Q: What does DFT-PBEsol give for YZnPO (space group R-3m, No. 166)?
A: The unit cell volume (hexagonal axes) is 383.8 Å³ and the number of atoms in the cell is 24.